{"formula": "anti-K2NiF4-type Ba4As2O", "xc": "hybrid DFT (HSE06)", "unit-cell volume (Z = 2) [Å³]": 459.9}
{"formula": "RuV", "sg": "Pmma", "xc": "DFT (r2SCAN)", "cell volume V [Å³]": 161.2, "number of formula units Z": 6}
{"formula": "Ti2In2O7", "sg": "C2/m", "xc": "optB88-vdW", "cell volume V [Å³]": 311.9, "number of formula units Z": 2, "volume per atom [Å³]": 14.18}
{"formula": "BiSH", "sg": "P4/nmm", "xc": "revPBE", "unit cell volume (6 atoms) [Å³]": 104.5}
{"formula": "ordered Mg0.5Cd0.5GeP2", "sg": "I-4", "xc": "hybrid DFT (HSE06)", "unit cell volume [Å³]": 355.7, "number of atoms in the cell": 16}
{"formula": "CuNiCaSi2", "sg": "I-4m2", "xc": "DFT (PBEsol)", "volume of the conventional unit cell (Z = 2) [Å³]": 153.0}
{"formula": "MnN", "sg": "P4/mmm", "xc": "DFT (r2SCAN)", "unit cell volume (70 atoms) [Å³]": 656.6}
{"formula": "Ru3TaC", "sg": "Pm-3m", "xc": "DFT (r2SCAN)", "unit cell volume [Å³]": 65.25, "number of atoms in the cell": 5}
{"formula": "TiSiC2", "sg": "P6_3mc", "xc": "DFT (r2SCAN)", "cell volume (Z = 2) [Å³]": 93.42}
{"formula": "W2NbCN2", "sg": "P-6m2", "xc": "PET-MAD-S 1.6 (machine-learned potential)", "unit cell volume [Å³]": 63.16, "number of atoms in the cell": 6}
{"formula": "NaIn", "sg": "Fd-3m", "xc": "DFT (PBE)", "unit cell volume (Z = 8) [Å³]": 415.3}
{"formula": "BeZn3Te4", "sg": "I-42m", "xc": "r²SCAN+rVV10", "unit cell volume (Z = 2) [Å³]": 425.0}
{"formula": "Sr2As7I", "sg": "P2_1/m", "xc": "DFT (r2SCAN)", "conventional cell volume (20 atoms) [Å³]": 565.4}
{"formula": "CrHgRb2F4", "sg": "I4/mmm", "xc": "r²SCAN+U", "volume of the unit cell (Z = 2) [Å³]": 318.7}
{"formula": "U2CeO7", "sg": "Imm2", "xc": "r²SCAN+U", "volume of the conventional unit cell [Å³]": 241.4, "number of atoms in the cell": 20}
{"formula": "Zr2NiIn", "sg": "P4/mmm", "xc": "DFT (r2SCAN)", "unit cell volume (4 atoms) [Å³]": 76.08}